Computed values

formula; functional; remark; n-SBH [eV]; p-SBH [eV]
TiGe2(010) [Fddd] on an Ag2BaS2(0001) [P-3m1] substrate; r²SCAN+rVV10 with HSE06 band edges; this method failed a lab check: a barrier's change between two metals on one substrate; 0.58; 1.40